{"formula": "BeCdSn2P4", "sg": "I-4, No. 82", "xc": "r2SCAN meta-GGA", "mean static relative permittivity εs": 12.7, "mean energy ⟨ħω⟩ of the polar phonon modes [meV]": 40, "average phonon energy [meV]": 31}
{"formula": "Ruddlesden-Popper Ba2SnO4", "xc": "r2SCAN meta-GGA", "mean static relative permittivity εs": 17.6, "mean energy ⟨ħω⟩ of the polar phonon modes [meV]": 53, "average phonon energy [meV]": 33}